compound, space group, functional, remark, net moment per formula unit [μB]
RbLaMg4As4, C2/c, r2SCAN, -, 0.00
Co-Pt compound Co3Pt2, P-3m1, PBEsol, another spin order may be lower, 5.39